First-principles data

Q: What does r2SCAN+rVV10 give for Ba2Hg6ScCr3Os4O24 in No. 148?
A: The magnetization allowing for noncollinear spins is 0.09 T and the ΔE = E(FM) − E(lowest order, noncollinear included) is 125 meV per magnetic atom.